Simulation summary

At the r2SCAN level, Y2BiO2 (I4/mmm) (uniaxial [100] strain of +4.5%) (remark: doubtful: the k-mesh, or the interpolation on it, may be too coarse) shows an energy difference ΔE with respect to the unstrained lattice of 9.369 meV per atom and a longitudinal stress in uniaxial tension (+) or compression (−) of 3.564 GPa.

At the r2SCAN level, orthorhombic perovskite lanthanum gallium oxide ([001], [010] shear strain component = +1.5%) shows an energy difference ΔE with respect to the unstrained lattice of 0.867 meV per atom and a shear stress of 1.567 GPa.

According to PET-OMAD-S (machine-learned potential), Ta2W9Mo (P-3m1) ((11-20) in-plane biaxial strain of +0.8%) has an energy difference ΔE with respect to the unstrained lattice of 2.647 meV per atom and a mean biaxial stress (tension positive) of 3.256 GPa.

At the PBEsol level, Ag2PdO2 (Immm) (+2% biaxial (010) strain at constant perpendicular cell length) shows an energy difference ΔE with respect to the unstrained lattice of 5.719 meV per atom and a mean biaxial stress (tension positive) of 3.557 GPa.

According to SevenNet-l3i5 (machine-learned potential), RuNi4Al5 (P4/mmm) (-0.75% uniaxial strain along [001]) has an energy difference ΔE with respect to the unstrained lattice of 0.222 meV per atom and a longitudinal stress in uniaxial tension (+) or compression (−) of -0.765 GPa.

At the rSCAN level, SnSi7 (P-4m2) (+2.4% biaxial (001) strain at constant perpendicular cell length) shows an energy difference ΔE with respect to the unstrained lattice of 15.12 meV per atom and a mean biaxial stress (tension positive) of 4.450 GPa.

At the r2SCAN level, coesite (silicon(IV) oxide) ((010) in-plane biaxial strain of +1%) shows an energy difference ΔE with respect to the unstrained lattice of 1.784 meV per atom and a mean biaxial stress (tension positive) of 2.486 GPa.

According to r2SCAN, TaNb3As2P2 (Cm) ((001) in-plane biaxial strain of +2.25%) has an energy difference ΔE with respect to the unstrained lattice of 15.18 meV per atom and a mean biaxial stress (tension positive) of 6.514 GPa.